r²SCAN+U+rVV10 predicts that orthorhombic VTl2Br2Cl4 (space group Immm, #71) has an average electron effective mass of 3.20 m0.
LDA predicts that monoclinic C10H10F6IN2P (space group C2/m, #12) (remark: doubtful: it includes the strain energy of another functional's geometry) has a heat of formation of -0.77 eV atom⁻¹.